Simulation summary

Cu2Ga2O5 (P-1) | DFT (r2SCAN) | calculated electronic band gap 0.85 eV
monolayer PdSe2 on Cd(10-10) | r2SCAN+rVV10 | change in vacuum level upon adsorption of the 2D material 0.420 eV
Pd₃Pt₂Cu₄ (C2/m, no. 12) | DFT (r2SCAN) | ⟨ε_2^inter⟩ (800–2500 nm) 48
LaSc₂AlTe₆ (Cmc2₁, no. 36) | hybrid DFT (HSE06) | enthalpy of formation -1.27 eV per atom
tetragonal TeO₂(100) covered by rhombohedral HgIn(01-12) | r2SCAN+rVV10 (remark: this method failed a lab check: work of separation) | separation work 0.716 J/m²
HfRhGa2 (Cmcm) | DFT (r2SCAN) | calculated energy gap including spin-orbit interaction 0.00 eV
LaNb₇O₁₂ (P2₁/c, no. 14), Agᵢ | the study of a defect in HSE06 (with r2SCAN's lattice and size correction) | HSE06 donor charge transition level below the conduction band minimum 0.42 eV | HSE06 acceptor ionisation energy of the defect, measured from the top of the valence band 0.81 eV | HSE06 ionization energy of the deepest defect level, measured from the nearer band edge 0.42 eV
La₄CeTh₃N₈ (R-3m, no. 166) | DFT (r2SCAN) | average QTAIM atomic volume of La 20.7 Å3 | average QTAIM atomic volume of Ce 18.6 Å3 | average QTAIM atomic volume of Th 19.6 Å3 | average QTAIM atomic volume of N 15.7 Å3
Ba₂Se₃S (P1, no. 1) | r2SCAN+rVV10 | atomic volume 32.1 Å3/atom
CaPt3O6 (Cmmm), F on O's site, site 4j at 0 0.16 0.5, in the growth that favours it most | r2SCAN with HSE06 band edges (remark: further charges may be stable) | formation energy with the Fermi level at midgap 2.10 eV
EuAg₂SnS₄ (I222, no. 23) | r2SCAN+U | Néel temperature 4.7 K | T_ord (mean field) 6.1 K | Weiss temperature -6.2 K | spin-wave bandwidth 0.47 meV | maximum magnon velocity 0.27 km/s
strontium hafnate (R-3, no. 148), neutral Hfᵢ, 30 atoms/cell | DFT-PBEsol | calculated max. energy gap near E_F 2.577 eV | calculated energy gap between occupied and unoccupied states 0.000 eV [experiment: undoped SrHfO3 (cubic perovskite, Pm-3m): band gap 6.1 eV]
ZnMn₂Te₄ (Fd-3m, no. 227) | r2SCAN+rVV10 | η_Q(Te) 0.00
Sr2CoPtO6 (P-1) | r2SCAN+U (remark: has imaginary modes) | softest phonon mode frequency (negative if unstable) -44 cm^-1
CaFeF₆ (R-3, no. 148) | CHGNet 0.3.0 (machine-learned potential) | min. optical phonon freq. at Γ (imag. as negative) 71.02 cm^-1
NbCrSi (P-62m, no. 189) | DFT-PBEsol | magnetic moment 0.00 μB per atom